Simulation summary

FrAgSnCl₂F₄ (space group C2); DFT-r2SCAN; cell volume 462.9 Å³; number of formula units Z 2
TiPdNiAl (space group F-43m); DFT-PBEsol; unit cell volume (Z = 4) 218.1 Å³